GdScO₃ (110) [Pnma]/4H SiC (11-20) junction; r2SCAN+rVV10; work of separation W_sep: 2.89 J m-2; minimum atom–atom distance between film and substrate: 1.69 Å; interface dipole: -3.58 eV